1. LuRuAl (Pnma), (101) surface: RPBE adsorption energy of intact N$_{2}$ (RPBE) -0.75 eV
2. (001) CeTh$_{3}$Fe$_{4}$Si$_{4}$ surface (#99): RPBE adsorption energy of intact N$_{2}$ (RPBE) -0.26 eV